Calculated properties

MnCsS3 (P-1), at 300 K
functional: r2SCAN+rVV10
frequency below which heat is carried in 100 nm grains (50%): 37 cm-1
frequency below which heat is carried in 100 nm grains (90%): 189 cm-1

CsHoS2 (R-3m), at 300 K
functional: r2SCAN+rVV10
frequency below which heat is carried in 100 nm grains (50%): 59 cm-1
frequency below which heat is carried in 100 nm grains (90%): 115 cm-1

Cu2BaSi2O7 (Pnma), at 300 K
functional: r²SCAN
frequency below which heat is carried in 100 nm grains (50%): 70 cm-1
frequency below which heat is carried in 100 nm grains (90%): 283 cm-1

CrP2S6 (R3), at 300 K
functional: r2SCAN+rVV10
frequency below which heat is carried in 100 nm grains (50%): 68 cm-1
frequency below which heat is carried in 100 nm grains (90%): 160 cm-1

BaY2O4 (Cmcm), at 300 K
functional: r²SCAN
frequency below which heat is carried in 100 nm grains (50%): 90 cm-1
frequency below which heat is carried in 100 nm grains (90%): 221 cm-1

painite (CaAl9ZrO18B), at 600 K
functional: r²SCAN
frequency below which heat is carried in 100 nm grains (50%): 113 cm-1
frequency below which heat is carried in 100 nm grains (90%): 417 cm-1

AlAgGeSe4 (I-4), at 600 K
functional: r2SCAN+rVV10
frequency below which heat is carried in 100 nm grains (50%): 33 cm-1
frequency below which heat is carried in 100 nm grains (90%): 82 cm-1

BaRuIrO6 (P312), at 300 K
functional: r²SCAN
frequency below which heat is carried in 100 nm grains (50%): 69 cm-1
frequency below which heat is carried in 100 nm grains (90%): 264 cm-1

ZnIn2SnP4 (I-42m), at 600 K
functional: r²SCAN
frequency below which heat is carried in 100 nm grains (50%): 62 cm-1
frequency below which heat is carried in 100 nm grains (90%): 115 cm-1

Al5O3N3 (Pmm2), at 300 K
functional: r²SCAN
frequency below which heat is carried in 100 nm grains (50%): 209 cm-1
frequency below which heat is carried in 100 nm grains (90%): 406 cm-1

Sr4PtO6 (R-3c), at 600 K
functional: r²SCAN
frequency below which heat is carried in 100 nm grains (50%): 71 cm-1
frequency below which heat is carried in 100 nm grains (90%): 188 cm-1

MnSrSbF (P4/nmm), at 300 K
functional: r²SCAN
frequency below which heat is carried in 100 nm grains (50%): 62 cm-1
frequency below which heat is carried in 100 nm grains (90%): 164 cm-1

SnInAgSe4 (I-4), at 300 K
functional: r2SCAN+rVV10
frequency below which heat is carried in 100 nm grains (50%): 30 cm-1
frequency below which heat is carried in 100 nm grains (90%): 58 cm-1

Tm2CuS2O14Te2 (P-1), at 300 K
functional: r²SCAN
frequency below which heat is carried in 100 nm grains (50%): 53 cm-1
frequency below which heat is carried in 100 nm grains (90%): 290 cm-1

VTi2MgO6 (R3), at 600 K
functional: r2SCAN+U
frequency below which heat is carried in 100 nm grains (50%): 124 cm-1
frequency below which heat is carried in 100 nm grains (90%): 259 cm-1

PdLi2P2O7 (Imma), at 600 K
functional: r²SCAN
frequency below which heat is carried in 100 nm grains (50%): 62 cm-1
frequency below which heat is carried in 100 nm grains (90%): 280 cm-1

Ba2SrSi6O12N2 (P-3), at 600 K
functional: r²SCAN
frequency below which heat is carried in 100 nm grains (50%): 106 cm-1
frequency below which heat is carried in 100 nm grains (90%): 640 cm-1

ZnInAlTe4 (I-4), at 600 K
functional: r2SCAN+rVV10
frequency below which heat is carried in 100 nm grains (50%): 35 cm-1
frequency below which heat is carried in 100 nm grains (90%): 64 cm-1

Nb2O3 (C2/c), at 300 K
functional: r²SCAN
frequency below which heat is carried in 100 nm grains (50%): 124 cm-1
frequency below which heat is carried in 100 nm grains (90%): 244 cm-1

VInO4 (Pnc2), at 600 K
functional: r²SCAN
frequency below which heat is carried in 100 nm grains (50%): 85 cm-1
frequency below which heat is carried in 100 nm grains (90%): 458 cm-1

Ba3B2S6 (C2/c), at 600 K
functional: r2SCAN+rVV10
frequency below which heat is carried in 100 nm grains (50%): 44 cm-1
frequency below which heat is carried in 100 nm grains (90%): 97 cm-1

CrInCu2O4 (P-3m1), at 300 K
functional: r2SCAN+U
frequency below which heat is carried in 100 nm grains (50%): 117 cm-1
frequency below which heat is carried in 100 nm grains (90%): 250 cm-1

orthorhombic perovskite ScNdO3, at 300 K
functional: r²SCAN
frequency below which heat is carried in 100 nm grains (50%): 70 cm-1
frequency below which heat is carried in 100 nm grains (90%): 292 cm-1

ZnCaGe2O6 (C2/c), at 600 K
functional: r²SCAN
frequency below which heat is carried in 100 nm grains (50%): 65 cm-1
frequency below which heat is carried in 100 nm grains (90%): 204 cm-1

TiNiTeO6 (P-31c), at 300 K
functional: r2SCAN+U
frequency below which heat is carried in 100 nm grains (50%): 96 cm-1
frequency below which heat is carried in 100 nm grains (90%): 271 cm-1

RbCaBr3 (Pnma), at 300 K
functional: r2SCAN+rVV10
frequency below which heat is carried in 100 nm grains (50%): 102 cm-1
frequency below which heat is carried in 100 nm grains (90%): 141 cm-1

LuNaS2 (R-3m), at 300 K
functional: r²SCAN
frequency below which heat is carried in 100 nm grains (50%): 78 cm-1
frequency below which heat is carried in 100 nm grains (90%): 170 cm-1

VCuK2S4 (Fddd), at 300 K
functional: r2SCAN+rVV10
frequency below which heat is carried in 100 nm grains (50%): 52 cm-1
frequency below which heat is carried in 100 nm grains (90%): 156 cm-1

Ba2CoSe2O6Cl2 (Pnnm), at 300 K
functional: r2SCAN+U
frequency below which heat is carried in 100 nm grains (50%): 51 cm-1
frequency below which heat is carried in 100 nm grains (90%): 231 cm-1

CrSn(PO4)2 (P21/m), at 300 K
functional: r2SCAN+U
frequency below which heat is carried in 100 nm grains (50%): 66 cm-1
frequency below which heat is carried in 100 nm grains (90%): 172 cm-1

CdZnS2 (Pna21), at 300 K
functional: r²SCAN
frequency below which heat is carried in 100 nm grains (50%): 49 cm-1
frequency below which heat is carried in 100 nm grains (90%): 123 cm-1

Np3CaK4O12 (Im-3m), at 300 K
functional: r²SCAN
frequency below which heat is carried in 100 nm grains (50%): 80 cm-1
frequency below which heat is carried in 100 nm grains (90%): 415 cm-1